Computed values

r²SCAN+rVV10 run on ThIrSi3(101) surface (I4mm, tetragonal) finished: surface formation energy = 1.79 J m⁻²
r²SCAN+rVV10 run on NiSe2 (nickel diselenide) (P-1, triclinic), (001) surface, nonmagnetic calculation finished: surface formation energy = 0.47 J m⁻²